Simulation summary

[r2SCAN] YMoN3 (space group C2/c): Raman shift of the strongest line = 971 cm⁻¹, percent of the area under the Raman spectrum due to the strongest band = 36, Raman scattering efficiency S of the strongest mode = 3100 ×10⁻⁹ per cm per sr, total Raman efficiency S_tot = 8700 ×10⁻⁹ per cm per sr, orientationally averaged clamped-ion permittivity = 7.18
[r2SCAN with HSE06 band edges] Ba3SrSb2O9 (space group P-1), K_Ba center, most favourable growth environment for this defect, position 2i, (x, y, z) = (0.36, 0.68, 0.6) (remark: further charges may be stable): formation energy for E_F in the middle of the band gap = -0.22 eV
[r2SCAN] TaW (space group Fd-3m): SC gap = 0.041 meV, London penetration length = 30 nm, ξ = 2700 nm, electronic heat capacity coefficient renormalised by electron-phonon coupling = 4.8 mJ/(K² mol of formula units), spin-summed density of states at the Fermi energy = 0.72 per eV per atom, Drude plasma frequency = 7.9 eV
[r2SCAN] Sr2Ga2S5 (space group Pbca), (100) surface, top layer half a plane of Sr2S2, then Ga, S, S, Ga, S, Sr2S2, S, Ga, S, S, Ga, Sr2S2 and Ga: outward relaxation of surface S atoms relative to the slab center = 0.01 Å, outward relaxation of surface Sr atoms relative to the slab center = -0.17 Å
[HSE06] ordered Sn1.5Si1.5N4 (space group Imm2): electron effective mass = 0.29 m₀
[r2SCAN+U+rVV10] Cu2MoO4 (space group R-3): density = 4.99 g/cm3, E_hull (compound itself excluded from the hull) = 69 meV/atom
[r2SCAN] Sc2CuSi (space group P21/m): 44 component of the elastic stiffness tensor in Voigt notation = 77.9 GPa, 55 component of the elastic stiffness tensor in Voigt notation = 44.8 GPa, 66 component of the elastic stiffness tensor in Voigt notation = 76.4 GPa, 15 component of the elastic stiffness tensor in Voigt notation = 0.6 GPa, 25 component of the elastic stiffness tensor in Voigt notation = -7.2 GPa, 35 component of the elastic stiffness tensor in Voigt notation = 18.4 GPa
[SevenNet-l3i5 (machine-learned potential)] CuAl2-type Ta2Ni, ε_biax = -2% in the (100) plane: lowest q = 0 optical phonon frequency ν_opt (minus sign if imaginary) = 86.76 cm⁻¹